InS (C2/m) was studied in r²SCAN+rVV10, where its gap slope with pressure equals -332 meV/GPa, its calculated gap slope with log volume equals 7.32 eV, its calculated least direct gap slope with log volume equals 2.44 eV and its hydrostatic bulk modulus equals 22.0 GPa.
Within r²SCAN+rVV10, HfP<sub>2</sub>S<sub>7</sub> (Fddd) is found to have a gap slope with pressure of -58.4 meV/GPa, a calculated gap slope with log volume of 1.06 eV, a calculated least direct gap slope with log volume of 3.06 eV and a hydrostatic bulk modulus of 18.1 GPa.
Co<sub>5</sub>Nb<sub>4</sub>As<sub>5</sub> (I-4) was studied in r²SCAN, where its gap slope with pressure equals 2.5 meV/GPa, its calculated gap slope with log volume equals -0.43 eV, its calculated least direct gap slope with log volume equals -0.87 eV and its hydrostatic bulk modulus equals 170 GPa.
Within r²SCAN+rVV10, C22H20N2O8 (P-1) is found to have a gap slope with pressure of -70.1 meV/GPa, a calculated gap slope with log volume of 1.08 eV, a calculated least direct gap slope with log volume of 1.10 eV and a hydrostatic bulk modulus of 15.4 GPa.
Within r²SCAN+U, BaMn3Ti18O38 (P-1) is found to have a gap slope with pressure of -14.9 meV/GPa, a calculated gap slope with log volume of 2.62 eV, a log moment slope with log volume of 0.18 and a hydrostatic bulk modulus of 176 GPa.
Within r²SCAN, RuS<sub>2</sub> (Pnnm) is found to have a gap slope with pressure of 7.3 meV/GPa, a calculated gap slope with log volume of -1.26 eV, a calculated least direct gap slope with log volume of -0.90 eV and a hydrostatic bulk modulus of 172 GPa.
Cu<sub>3</sub>Mo<sub>2</sub>O<sub>10</sub>H<sub>2</sub> (P-1) was studied in r²SCAN, where its gap slope with pressure equals -28.5 meV/GPa, its calculated gap slope with log volume equals 1.04 eV, its calculated least direct gap slope with log volume equals 1.04 eV, its log moment slope with log volume equals -0.02 and its hydrostatic bulk modulus equals 36.5 GPa.
C<sub>16</sub>H<sub>28</sub>Mg<sub>3</sub>N<sub>2</sub>O<sub>24</sub> (P-1) was studied in r²SCAN+rVV10, where its gap slope with pressure equals -18.4 meV/GPa, its calculated gap slope with log volume equals 0.54 eV, its calculated least direct gap slope with log volume equals 0.54 eV and its hydrostatic bulk modulus equals 29.2 GPa.
Ga<sub>2</sub>MgTe<sub>4</sub> (I-4) was studied in r²SCAN+rVV10, where its gap slope with pressure equals -89.3 meV/GPa, its calculated gap slope with log volume equals 2.83 eV and its hydrostatic bulk modulus equals 31.7 GPa.
V(CO3)2 (P21/c) was studied in r²SCAN+U, where its gap slope with pressure equals -62.3 meV/GPa, its calculated gap slope with log volume equals 1.00 eV, its calculated least direct gap slope with log volume equals 0.71 eV, its log moment slope with log volume equals 0.09 and its hydrostatic bulk modulus equals 16.1 GPa.
Within r²SCAN+rVV10, C<sub>22</sub>H<sub>24</sub>N<sub>2</sub>O<sub>6</sub> (P-1) is found to have a gap slope with pressure of -147 meV/GPa, a calculated gap slope with log volume of 2.15 eV, a calculated least direct gap slope with log volume of 0.54 eV and a hydrostatic bulk modulus of 14.7 GPa.
Within r²SCAN, RuBi<sub>12</sub>O<sub>20</sub> (I23) is found to have a gap slope with pressure of 57.0 meV/GPa, a calculated gap slope with log volume of -3.38 eV, a calculated least direct gap slope with log volume of -3.84 eV and a hydrostatic bulk modulus of 59.3 GPa.